Calculated properties

CrIr$_{3}$ (Pm$\bar{3}$m), (110) slab, terminated by half a layer of Ir over CrIr
functional: DFT (r2SCAN)
moment within spheres of topmost atoms (Ir): 0.38 μB
moment within spheres of topmost atoms (Cr): 2.87 μB

TlMn$_{2}$Br$_{6}$ (P$\bar{3}$1m)
functional: r2SCAN+U+rVV10
hole mass (in the ab plane): 1.1 m_e

SnCaSr2N (P4/mmm, #123)
functional: r2SCAN+rVV10
bulk modulus: 51 GPa

NdIrIn$_{2}$ (Cmcm), (001) slab, terminated by In over NdIr
functional: DFT (r2SCAN)
outer atoms move out from slab middle (In): -0.09 Å

C$_{4}$H$_{10}$N$_{2}$ (P2$_{1}$/c)
functional: r2SCAN+rVV10
nearest neighbours (H–N): 1.03 Å
nearest neighbours (C–H): 1.09 Å

AuSnAs (C2), mobile holes (h⁺)
functional: r2SCAN + spin-orbit coupling
remark: The undoped crystal's own electrons and holes change the coefficient by 10 μV/K or more up to 10¹⁹ per cm³ at 300 K, up to 10²⁰ at 600 K and up to 10²⁰ at 900 K, and the second set's often at heavier doping and lower temperature too. Those values, of which some even have their sign reversed, hang on the gap, and on giving electrons and holes the same relaxation time. r2SCAN usually makes a gap too narrow. HSE06 gives these bands a gap of 0.14 eV
highest power factor over relaxation time (300 K): 11 ×10¹⁰ W/(m K² s)
highest power factor over relaxation time (600 K): 35 ×10¹⁰ W/(m K² s)
highest power factor over relaxation time (900 K): 63 ×10¹⁰ W/(m K² s)

La$_{2}$Cu$_{4}$AlGe$_{3}$ (P$\bar{4}$m2)
functional: DFT (r2SCAN)
interband ε2 (0.5 eV): 64
interband ε2 (0.75 eV): 31
interband ε2 (1 eV): 20
interband ε2 (1.25 eV): 14
interband ε2 (1.5 eV): 15
interband ε2 (2 eV): 17

NiSb$_{2}$(101) [Pnnm]/FeGa$_{3}$(001) [P4$_{2}$/mnm] interface
functional: r2SCAN+rVV10
shortest distance across: 2.36 Å
interface dipole: 0.63 eV

BaYbFe$_{4}$O$_{7}$ (P2$_{1}$)
functional: r2SCAN+U
volume: 13.7 Å³/atom

V$_{2}$CSb (R$\bar{3}$m)
functional: DFT (r2SCAN)
wavelength (dip in reflectance): 400 nm
reflectance (dip in reflectance): 41 %

NbWC (P3m1)
functional: DFT-PBEsol
formation energy: -0.36 eV/atom

NaFe$_{3}$(SO$_{4}$)$_{2}$(OH)$_{6}$ (C2)
functional: r2SCAN+U
rms displacement at 298 K (Na, a): 0.195 Å
rms displacement at 298 K (Na, b): 0.350 Å
rms displacement at 298 K (Na, c): 0.249 Å
rms displacement at 298 K (Fe, a): 0.092 Å
rms displacement at 298 K (Fe, b): 0.077 Å
rms displacement at 298 K (Fe, c): 0.089 Å